{"compound": "CuPt-type GaInP2", "method": "r²SCAN+rVV10", "net magnetization [Bohr magnetons per atom]": 0.00}
{"compound": "Pb3Mg2S3Se2", "space_group": "R-3m", "system": "ε_biax = +1% in the (10-10) plane", "method": "MACE-MPA-0 (machine-learned potential)", "softest optical mode frequency at q = 0 (negative if unstable) [cm^-1]": 23.71}